DFT results

Task: estimate the r2SCAN result for the Gd–Ir antisite pair in rhombohedral gadolinium iridium oxide Gd6IrO12 (R-3) (charge: 0).
Answer: formation energy of a close antisite pair 2.38 eV

Task: estimate the r2SCAN result for orthorhombic PdCuZn3 intermetallic (Pnma).
Answer: unscreened intraband plasma energy 7.38 eV, minimum unscreened plasma energy over polarizations 7.03 eV, energy of the lowest plasmon mode 12.58 eV, localised surface plasmon Q factor (−ε1/ε2) for 633 nm light 2.5, fraction of incident sunlight absorbed by an opaque specimen 22 % and visible light transmittance of a 10 nm film 47 %